| Crystal | Space group | Functional | Remark | Result |
|---|---|---|---|---|
| MnCoSi (manganese cobalt silicide) | No. 189 | DFT-PBEsol | - | net magnetic moment 3.29 μB/formula unit |
| Mg11Mn7V6O24 (magnesium manganese vanadium oxide) | No. 115 | r2SCAN+U | - | net moment 17.00 μB/formula unit |
| Pb2ZrTcO6 (lead zirconium technetium oxide) | No. 14 | DFT-r2SCAN | - | magnetic moment per formula unit 0.00 μB |
| SrCeGd11Cu3O24 | P1 | DFT-r2SCAN | the magnetic order is undecided | total spin moment 7.00 μB per formula unit |
| KBaGdMo3O12 | No. 5 | DFT-r2SCAN | - | magnetic moment per formula unit 0.00 μB |
| LiFeS2 | R3 | DFT-r2SCAN | - | total spin moment 0.00 μB per formula unit |
| La2Bi4O9 (lanthanum bismuth oxide) | No. 1 | DFT-r2SCAN | - | net magnetic moment 0.00 μB per formula unit |
| intermetallic Sc6Ni8Zn15 | No. 225 | DFT-r2SCAN | - | net magnetic moment 0.00 μB per formula unit |
| Ta2GaN (tantalum gallium nitride) | No. 194 | DFT-r2SCAN | - | net moment per formula unit 0.00 μB |
| MnZrO3 | R3c | DFT-r2SCAN | - | net magnetic moment 0.00 μB per formula unit |
| WCS | No. 59 | r2SCAN+rVV10 | - | total spin moment 0.00 μB/formula unit |
| indium bismuthide | No. 225 | r2SCAN+rVV10 | - | magnetic moment 0.00 μB/formula unit |